According to r2SCAN, LaPdSbO6 in P312, No. 149 has a molar heat capacity at constant volume at 50 K of 27.9 J/(mol K), a molar heat capacity at constant volume at 100 K of 68.4 J/(mol K), a molar heat capacity at constant volume at 200 K of 131.4 J/(mol K), a molar heat capacity at constant volume at 298 K of 168.3 J/(mol K), a molar heat capacity at constant volume at 600 K of 207.0 J/(mol K) and a molar heat capacity at constant volume at 1000 K of 217.8 J/(mol K).

At the PBEsol+DMFT level, W4Ru2CoCu in Amm2 shows a linear specific heat coefficient γ of 13.648 mJ/(mol K²).

According to r2SCAN+U, Ba6Y3Cu6Co3O22 in P2/m has an energy above the convex hull of 17 meV atom⁻¹, a total density of states (TDOS) at E_F of 0.09 per eV per atom, a bare linear specific-heat coefficient γ_b of 8.8 mJ/(mol K²) and a crystal density of 6.33 g/cc.

At the r2SCAN level, amorphous Ni50W24Ir14B12 (remark: a learned potential made the glass) shows a total density of states (TDOS) at E_F of 0.75 per eV per atom and a γ_bare of 2.2 ×10⁻⁴ k_B/K per atom.

At the r2SCAN+U level, InCrO3 (indium chromium oxide) in R-3, No. 148 shows a molar heat capacity at constant volume at 50 K of 10.0 J/(mol K), a molar heat capacity at constant volume at 100 K of 32.0 J/(mol K), a molar heat capacity at constant volume at 200 K of 71.5 J/(mol K), a molar heat capacity at constant volume at 298 K of 93.5 J/(mol K), a molar heat capacity at constant volume at 600 K of 115.5 J/(mol K) and a molar heat capacity at constant volume at 1000 K of 121.0 J/(mol K).

At the r2SCAN level, Y3Rh3In2Sn intermetallic in Amm2, No. 38 shows an energy above the convex hull of 7 meV atom⁻¹, a cohesive energy (E_coh) of 4.95 eV per atom, a total density of states (TDOS) at E_F of 0.61 per eV per atom, a bare linear specific-heat coefficient γ_b of 12.87 mJ/(mol K²), a crystal density of 8.08 g/cc and a formation enthalpy with spin-orbit coupling of -0.870 eV per atom.

At the r2SCAN level, Sc11Mg9Zn4 intermetallic in Cmmm, No. 65 shows an energy above the convex hull of 19 meV atom⁻¹, a cohesive energy (E_coh) of 2.88 eV per atom, a total density of states (TDOS) at E_F of 0.81 per eV per atom, a bare linear specific-heat coefficient γ_b of 45.8 mJ/(mol K²) and a crystal density of 3.10 g/cc.

According to PBEsol+DMFT, ZrNbSi2Bi2 in P4mm, No. 99 has a linear specific heat coefficient γ of 4.128 mJ/(mol K²).